{"compound": "TiVInC", "space_group": "P63mc", "system": "neutral C vacancy", "method": "r2SCAN", "change of the net moment by a vacancy [μB]": 2.25}
{"compound": "Sr2Zr7O16", "space_group": "R-3", "system": "neutral O vacancy", "method": "r2SCAN", "change of the net moment by a vacancy [μB]": 0.00}